IrCaBa2 (Immm, orthorhombic); r2SCAN+rVV10; unsigned quadrupole coupling constant (QCC) of Ca 5.00 MHz; frequency of the uppermost Ca NQR line 1.07 MHz
TiNa2K3F9 (P-3m1, trigonal); r2SCAN meta-GGA; unsigned quadrupole coupling constant (QCC) of Ti 0.284 MHz; frequency of the uppermost Ti NQR line 0.061 MHz
HfV2Ga4 (I4/mmm); r2SCAN meta-GGA; unsigned quadrupole coupling constant (QCC) of V 5.43 MHz; frequency of the uppermost V NQR line 1.16 MHz; zz component of the Ga electric-field-gradient tensor in its principal axis system -5.80 ×10²¹ V/m²; ηQ(Ga) 0.46; unsigned quadrupole coupling constant (QCC) of Ga 24.0 MHz; frequency of the uppermost Ga NQR line 12.4 MHz
C15H9BrCl2O (P21); r2SCAN+rVV10; unsigned quadrupole coupling constant (QCC) of Br 558 MHz; frequency of the uppermost Br NQR line 280 MHz
NiCoTa4 (P4/mcc, tetragonal); r2SCAN meta-GGA; unsigned quadrupole coupling constant (QCC) of Co 8.19 MHz; frequency of the uppermost Co NQR line 1.75 MHz; zz component of the Ni electric-field-gradient tensor in its principal axis system 3.77 ×10²¹ V/m²; ηQ(Ni) 0.00; unsigned quadrupole coupling constant (QCC) of Ni 14.8 MHz; frequency of the uppermost Ni NQR line 7.38 MHz
AlGa3Pd4 (R3, rhombohedral); r2SCAN meta-GGA; unsigned quadrupole coupling constant (QCC) of Al 7.00 MHz; frequency of the uppermost Al NQR line 2.10 MHz
ZnNiMg (I4mm, tetragonal); r2SCAN meta-GGA; unsigned quadrupole coupling constant (QCC) of Ni 0.930 MHz; frequency of the uppermost Ni NQR line 0.465 MHz; zz component of the Zn electric-field-gradient tensor in its principal axis system 2.00 ×10²¹ V/m²; ηQ(Zn) 0.00; unsigned quadrupole coupling constant (QCC) of Zn 5.91 MHz; frequency of the uppermost Zn NQR line 1.77 MHz
Be2MgSrH8 (P-3, trigonal); r2SCAN meta-GGA; unsigned quadrupole coupling constant (QCC) of Mg 4.41 MHz; frequency of the uppermost Mg NQR line 1.32 MHz; zz component of the Be electric-field-gradient tensor in its principal axis system 0.033 ×10²¹ V/m²; ηQ(Be) 0.00; unsigned quadrupole coupling constant (QCC) of Be 0.042 MHz; frequency of the uppermost Be NQR line 0.021 MHz
Cs2ZnSiS4 (Fddd); r2SCAN+rVV10; unsigned quadrupole coupling constant (QCC) of S 15.3 MHz; frequency of the uppermost S NQR line 8.51 MHz
BiZn2Pd6 (C2/m, monoclinic); r2SCAN meta-GGA; unsigned quadrupole coupling constant (QCC) of Bi 259 MHz; frequency of the uppermost Bi NQR line 39.8 MHz
TiCr2Te4 (C2/m, monoclinic); r2SCAN+rVV10; unsigned quadrupole coupling constant (QCC) of Ti 14.8 MHz; frequency of the uppermost Ti NQR line 3.00 MHz
PdNiY4 (C2/c, monoclinic); r2SCAN meta-GGA; unsigned quadrupole coupling constant (QCC) of Pd 92.4 MHz; frequency of the uppermost Pd NQR line 26.6 MHz
Co6MnHf2 (Fmmm, orthorhombic); r2SCAN meta-GGA; unsigned quadrupole coupling constant (QCC) of Mn 44.0 MHz; frequency of the uppermost Mn NQR line 12.0 MHz
Y3Bi2S (P-3m1); r2SCAN+rVV10; unsigned quadrupole coupling constant (QCC) of S 4.78 MHz; frequency of the uppermost S NQR line 2.39 MHz
NbFe3B2 (Cmmm); r2SCAN meta-GGA; unsigned quadrupole coupling constant (QCC) of B 0.602 MHz; frequency of the uppermost B NQR line 0.301 MHz
Sn3AlAu4Sr2 (P-4m2, tetragonal); r2SCAN meta-GGA; unsigned quadrupole coupling constant (QCC) of Al 4.70 MHz; frequency of the uppermost Al NQR line 1.41 MHz